Simulation summary

Formula; Space group; System; Method; Remark; Result
CaSnN2; R-3m, no. 166; T/K = 600; DFT-r2SCAN; -; "median phonon mean free path for heat conduction 15 nm; median heat-carrier speed 3.8 km/s; median relaxation time of heat-carrying phonons 3.8 ps"
Ba2Sr3As3; P6_3/mcm, no. 193; -; r²SCAN+rVV10; -; "average Bader volume of Ba 27.8 Å3; average Bader volume of Sr 24.4 Å3; average Bader volume of As 45.0 Å3"
Mg14HfCu; Amm2, no. 38; -; DFT-r2SCAN; -; "average Bader volume of Mg 15.6 Å3; average Bader volume of Hf 70.4 Å3; average Bader volume of Cu 41.0 Å3"
BaLaAgTe3; Cmcm; (130) surface, ending in Ag over BaTe, from the bulk band edges; DFT-HSE06; -; E_vac − E_VBM 4.57 eV
C12H8Cl2N4Ni; Fdd2, no. 43; -; r²SCAN+rVV10; -; "Cl quadrupolar coupling constant CQ (absolute value) 17.0 MHz; Cl NQR frequency ν_NQR (highest line) 8.74 MHz"
Al0.25Hf0.125O0.625 glass; -; substitutional sulfur on the oxygen site (S_{O}), mean across sites; DFT-HSE06; "this method failed its lab check; a learned potential made the glass; only 2 of 6 sites gave a value"; effective Hubbard U in charge state 0 4.43 eV
ScRhCuAu; Pmmm, no. 47; -; DFT-r2SCAN; -; "PDOS(EF) of scandium 3d orbitals per eV per atom of Sc 0.096; PDOS(EF) of rhodium 4d orbitals per eV per atom of Rh 0.045; PDOS(EF) of copper 3d orbitals per eV per atom of Cu 0.041; PDOS(EF) of gold 5d orbitals per eV per atom of Au 0.020"
InSbSe4; C2/m, no. 12; -; DFT-PBEsol; -; bulk modulus 44 GPa
Nb0.75Au0.25; Im-3m; random alloy; DFT-r2SCAN; -; ΔEf -0.05 eV per atom
V2GaAl2; C2/c; -; DFT-r2SCAN; -; second-order elastic constant C46 -0.1 GPa
BaP2TeO8; R32; -; r²SCAN shifted to the HSE06 gap + spin-orbit coupling; -; "static refractive index n(0) 1.92; high-frequency dielectric constant ε∞ 3.68; real part of the complex refractive index at 589 nm 1.97; long-wavelength Δn 0.049; double refraction for 589 nm light 0.043; Abbe number (νd) 21"
Ba3Sr3Sb4As2; P-62m; -; r²SCAN+rVV10; -; "Sr quadrupolar coupling constant CQ (absolute value) 17.1 MHz; Sr NQR frequency ν_NQR (highest line) 2.84 MHz; Vzz at the Sb nucleus 44.2 ×10²¹ V/m²; asymmetry parameter η of the Sb EFG tensor 0.00; Sb quadrupolar coupling constant CQ (absolute value) 580 MHz; Sb NQR frequency ν_NQR (highest line) 174 MHz"
PbZn3SeTe3; Pmm2, no. 25; in the unit cell of PbCd3SeTe3; DFT-r2SCAN; without LO-TO splitting; highest optical phonon frequency at Γ 144 1/cm
Cs4MoS4; P-43m; on the lattice of Rb4MoS4; MACE-MPA-0 (machine-learned potential); without LO-TO splitting; highest optical phonon frequency at Γ 328 1/cm
RuSbTe; Pmn2_1, no. 31; -; DFT-r2SCAN; -; "T_lum (film thickness 10 nm) 27 %; bandwidth of hyperbolic dispersion 0.00 eV; interband ε2 averaged over 800–2500 nm 6.4"
Pd7Ga3; C2/m, no. 12; -; DFT-r2SCAN; -; "4d orbital population per Pd atom (occupied states) 9.3; mean energy of the filled palladium 4d states measured from the Fermi level -3.02 eV; 4s orbital population per Ga atom (occupied states) 1.2; mean energy of the filled gallium 4s states measured from the Fermi level -6.99 eV; 4p orbital population per Ga atom (occupied states) 2.0; mean energy of the filled gallium 4p states measured from the Fermi level -3.99 eV"